Calculated properties

monoclinic silicon dioxide (SiO2) (P21, #4), under 8 GPa pressure
functional: DFT (PBEsol)
static dielectric constant κ: 4.7
measured: SiO2 (amorphous, fused quartz) at ambient pressure: static permittivity = 3.9 (at 1 MHz)

rhombohedral Ba6Ni5O15 (R32, #155)
functional: PBEsol+U
static dielectric constant κ: 19.6

orthorhombic ScHf2TaO8 (Immm, #71)
functional: PBE0
static dielectric constant κ: 29.2

KLaTi2O6 (C2/m)
functional: r2SCAN meta-GGA
static dielectric constant κ: 16.9

CoF3 (C2/c)
functional: r2SCAN+U and HSE06
static dielectric constant κ: 8.4

monoclinic NaAgNb6O16 (C2, #5)
functional: DFT (PBEsol)
static dielectric constant κ: 29.1

tetragonal Nb2FePdSn2 (I-42d, #122)
functional: r2SCAN meta-GGA
static dielectric constant κ: 40.3

calcia (CaO)
functional: HSEsol
static dielectric constant κ: 13.4
measured: static permittivity = 12 (NaCl type)

Sr2MgMoO6 (I4/m)
functional: r2SCAN meta-GGA
static dielectric constant κ: 23.4

cubic perovskite cesium strontium fluoride
functional: r2SCAN meta-GGA
static dielectric constant κ: 23.5

monoclinic lead(II) sulfite (PbSO3) (P21/m, #11)
functional: r2SCAN meta-GGA
static dielectric constant κ: 35.0
measured: PbSO3 (phase not stated): static permittivity = 17.9

triclinic Mn2TiO6 (P1, #1)
functional: PBEsol+U
static dielectric constant κ: 26.9